{"compound": "K2P2S6", "space_group": "Immm", "method": "r2SCAN+rVV10 and r2SCAN", "most intense Raman peak [cm-1]": 417, "percentage of the total Raman spectral area in the strongest line": 42, "scattering efficiency of the strongest Raman-active phonon [×10⁻⁹ per cm per sr]": 1700, "Raman scattering efficiency dS/dΩ summed over all modes [×10⁻⁹ per cm per sr]": 4100, "mean optical dielectric constant": 4.04}
{"compound": "AlB2-type magnesium diboride", "space_group": "P6/mmm", "method": "r2SCAN meta-GGA", "remark": "In frozen waves, with the same functional and other k-points, the mode nearest to the one at 526 cm⁻¹ lies at 547, so that frequency is doubtful", "most intense Raman peak [cm-1]": 526}
{"compound": "W3MoSe2S6", "space_group": "P3m1", "method": "r2SCAN+rVV10 and r2SCAN", "most intense Raman peak [cm-1]": 255, "percentage of the total Raman spectral area in the strongest line": 26, "scattering efficiency of the strongest Raman-active phonon [×10⁻⁹ per cm per sr]": 1200, "Raman scattering efficiency dS/dΩ summed over all modes [×10⁻⁹ per cm per sr]": 4600, "mean optical dielectric constant": 11.31}
{"compound": "InAl2N3", "space_group": "Cmc21", "method": "r2SCAN meta-GGA", "most intense Raman peak [cm-1]": 556, "percentage of the total Raman spectral area in the strongest line": 24, "scattering efficiency of the strongest Raman-active phonon [×10⁻⁹ per cm per sr]": 140, "Raman scattering efficiency dS/dΩ summed over all modes [×10⁻⁹ per cm per sr]": 560, "mean optical dielectric constant": 5.06}
{"compound": "monoclinic dysprosium oxide", "method": "r2SCAN meta-GGA", "most intense Raman peak [cm-1]": 279, "mean optical dielectric constant": 4.09, "experiment": "Dy2O3 (Ia-3): electronic permittivity = 3.42 (optical region, evaporated thin film)"}
{"compound": "SrZnF4", "space_group": "Cmc21", "method": "r2SCAN meta-GGA", "most intense Raman peak [cm-1]": 273, "percentage of the total Raman spectral area in the strongest line": 16, "scattering efficiency of the strongest Raman-active phonon [×10⁻⁹ per cm per sr]": 5.2, "Raman scattering efficiency dS/dΩ summed over all modes [×10⁻⁹ per cm per sr]": 32, "mean optical dielectric constant": 2.28}
{"compound": "HfTiO4", "space_group": "I41/a", "method": "r2SCAN meta-GGA", "most intense Raman peak [cm-1]": 786, "percentage of the total Raman spectral area in the strongest line": 23, "scattering efficiency of the strongest Raman-active phonon [×10⁻⁹ per cm per sr]": 350, "Raman scattering efficiency dS/dΩ summed over all modes [×10⁻⁹ per cm per sr]": 1500, "mean optical dielectric constant": 5.32}
{"compound": "ordered Cd0.5Zn0.5Te", "space_group": "P3m1", "method": "r2SCAN+rVV10 and r2SCAN", "most intense Raman peak [cm-1]": 126, "percentage of the total Raman spectral area in the strongest line": 63, "scattering efficiency of the strongest Raman-active phonon [×10⁻⁹ per cm per sr]": 270, "Raman scattering efficiency dS/dΩ summed over all modes [×10⁻⁹ per cm per sr]": 420, "mean optical dielectric constant": 7.53}
{"compound": "Y2Mo4O15", "space_group": "P21/c", "method": "r2SCAN meta-GGA", "most intense Raman peak [cm-1]": 971, "percentage of the total Raman spectral area in the strongest line": 27, "scattering efficiency of the strongest Raman-active phonon [×10⁻⁹ per cm per sr]": 310, "Raman scattering efficiency dS/dΩ summed over all modes [×10⁻⁹ per cm per sr]": 1100, "mean optical dielectric constant": 3.41}
{"compound": "SrLa2ZrO6", "space_group": "R3", "method": "r2SCAN meta-GGA", "most intense Raman peak [cm-1]": 226, "percentage of the total Raman spectral area in the strongest line": 27, "scattering efficiency of the strongest Raman-active phonon [×10⁻⁹ per cm per sr]": 150, "Raman scattering efficiency dS/dΩ summed over all modes [×10⁻⁹ per cm per sr]": 550, "mean optical dielectric constant": 4.08}
{"compound": "ZnBeSe2", "space_group": "I-42d", "method": "r2SCAN meta-GGA", "most intense Raman peak [cm-1]": 189, "percentage of the total Raman spectral area in the strongest line": 38, "scattering efficiency of the strongest Raman-active phonon [×10⁻⁹ per cm per sr]": 210, "Raman scattering efficiency dS/dΩ summed over all modes [×10⁻⁹ per cm per sr]": 560, "mean optical dielectric constant": 5.99}
{"compound": "defect spinel Zn2Ti3O8", "method": "r2SCAN meta-GGA", "most intense Raman peak [cm-1]": 738, "percentage of the total Raman spectral area in the strongest line": 24, "scattering efficiency of the strongest Raman-active phonon [×10⁻⁹ per cm per sr]": 370, "Raman scattering efficiency dS/dΩ summed over all modes [×10⁻⁹ per cm per sr]": 1500, "mean optical dielectric constant": 4.94}
{"compound": "B3AsO6", "space_group": "C2", "method": "r2SCAN meta-GGA", "most intense Raman peak [cm-1]": 614, "percentage of the total Raman spectral area in the strongest line": 25, "scattering efficiency of the strongest Raman-active phonon [×10⁻⁹ per cm per sr]": 77, "Raman scattering efficiency dS/dΩ summed over all modes [×10⁻⁹ per cm per sr]": 310, "mean optical dielectric constant": 3.06}
{"compound": "La2Pd2O5", "space_group": "P42/m", "method": "r2SCAN meta-GGA", "most intense Raman peak [cm-1]": 491, "percentage of the total Raman spectral area in the strongest line": 27, "scattering efficiency of the strongest Raman-active phonon [×10⁻⁹ per cm per sr]": 510, "Raman scattering efficiency dS/dΩ summed over all modes [×10⁻⁹ per cm per sr]": 1800, "mean optical dielectric constant": 6.57}
{"compound": "Sr7CaPd2O12", "space_group": "R32", "method": "r2SCAN meta-GGA", "most intense Raman peak [cm-1]": 551, "percentage of the total Raman spectral area in the strongest line": 42, "scattering efficiency of the strongest Raman-active phonon [×10⁻⁹ per cm per sr]": 880, "Raman scattering efficiency dS/dΩ summed over all modes [×10⁻⁹ per cm per sr]": 2100, "mean optical dielectric constant": 4.52}
{"compound": "iridium diphosphide", "space_group": "P21/c", "method": "r2SCAN meta-GGA", "most intense Raman peak [cm-1]": 469, "percentage of the total Raman spectral area in the strongest line": 26, "scattering efficiency of the strongest Raman-active phonon [×10⁻⁹ per cm per sr]": 2100, "Raman scattering efficiency dS/dΩ summed over all modes [×10⁻⁹ per cm per sr]": 8200, "mean optical dielectric constant": 15.03}